DFT results

r²SCAN+rVV10 run on Zn2TeSe (I-42d) finished: directionally averaged linear thermal expansion coefficient αL at 1000 K = 8.2 ppm/K, directionally averaged linear thermal expansion coefficient αL at 1300 K = 8.2 ppm/K
r2SCAN meta-GGA run on Co5Si (Cmmm), spins ferromagnetic finished: density of states within about 0.4 eV of the Fermi energy = 0.866 states/eV per atom, spin polarization around the Fermi energy = -62.99 %, highest spin moment of any atom = 1.724 μ_B
r2SCAN meta-GGA run on Hf2Sn4Nb2O13 (C2) finished: ρ_calc = 6.70 g/cm³, energy relative to competing phases = 89 meV per atom, cohesive energy of the solid = 6.10 eV atom⁻¹
r²SCAN+U run on TiFe2Ba3O9 (P-3m1) finished: Vzz(Fe) = 0.06 ×10²¹ V/m², EFG asymmetry parameter η at the Fe site = 0.00, Vzz(Ti) = -0.10 ×10²¹ V/m², EFG asymmetry parameter η at the Ti site = 0.00, absolute value of eQV_zz/h at the titanium nucleus = 0.572 MHz, highest nuclear quadrupole resonance frequency of titanium = 0.123 MHz
r2SCAN meta-GGA run on FeMn3Zr2 (Ama2) finished: elastic stiffness C44 = 59.7 GPa, elastic stiffness C55 = 64.8 GPa, elastic stiffness C66 = 75.3 GPa
r2SCAN meta-GGA run on MnCoAs2 (P-3m1) finished: 3d orbital population per Mn atom (occupied states) = 5.5, centre of gravity of the occupied Mn 3d states with respect to the Fermi energy = -3.28 eV, 3d orbital population per Co atom (occupied states) = 7.9, centre of gravity of the occupied Co 3d states with respect to the Fermi energy = -2.07 eV, 4s orbital population per As atom (occupied states) = 1.7, centre of gravity of the occupied As 4s states with respect to the Fermi energy = -11.57 eV
r2SCAN meta-GGA run on SiC, palladium hopping between interstitial positions, 3C, net charge 0 (remark: this method missed its lab check) finished: three-dimensional diffusion barrier = 1.86 eV
r2SCAN meta-GGA run on GaPd3Sr6 (P21/m) finished: density of states at the Fermi energy = 0.53 per eV per atom
r2SCAN meta-GGA run on TiTa3Cr8 (R3m) finished: average volume per atom = 14 Å³/atom
r2SCAN meta-GGA run on PtZnAsO6 (P-31c) finished: Bader volume averaged over Zn sites = 9.0 Å³, Bader volume averaged over Pt sites = 11.8 Å³, Bader volume averaged over As sites = 5.9 Å³, Bader volume averaged over O sites = 11.2 Å³
MACE-MPA-0 (machine-learned potential) run on LuLiC2O6 (R-3) (remark: without LO-TO splitting) finished: highest optical phonon frequency at Γ = 1395 1/cm
r²SCAN+rVV10 run on PaIBr6 (C2/m) finished: calculated energy gap = 1.7 eV
derived from AMSET without the carriers' screening of phonons (r²SCAN's bands fitted to HSE06's, with spin-orbit coupling), and from the phonons' Boltzmann equation (r²SCAN+rVV10) run on TaBa3Sb3O (Pnma) finished: dimensionless figure of merit at 600 K, optimized over hole concentration, with the phonon thermal conductivity scaled from 300 K = 0.173
r²SCAN+SOC run on GaInCu2Te2Se2 (C2), CB electrons (remark: The undoped crystal's own electrons and holes change the coefficient by 10 μV/K or more up to 10¹⁸ per cm³ at 600 K and up to 10¹⁹ at 900 K, and the second set's often at heavier doping and lower temperature too. Those values hang on the gap, and on giving electrons and holes the same relaxation time. r2SCAN usually makes a gap too narrow. HSE06 gives these bands a gap of 0.84 eV) finished: thermopower S with 1e+18 carriers/cm³ at 900 K = -147 μV/K, thermopower S with 1e+19 carriers/cm³ at 900 K = -164 μV/K, thermopower S with 1e+20 carriers/cm³ at 900 K = -120 μV/K
r²SCAN+rVV10 run on HfInKTe3 (P21/m) finished: formation energy relative to the convex hull = 33 meV per atom, cohesive energy of the solid = 3.84 eV atom⁻¹, ρ_calc = 5.93 g/cm³, formation energy E_f calculated with spin–orbit coupling (SOC) = -0.874 eV atom⁻¹
HSE06+SOC run on Sr2Sb2O7 (Imma), CB electrons finished: maximum PF/τ at room temperature = 2.4 ×10¹⁰ W/(m K² s), maximum PF/τ at 600 K = 6.6 ×10¹⁰ W/(m K² s), maximum PF/τ at 900 K = 12 ×10¹⁰ W/(m K² s)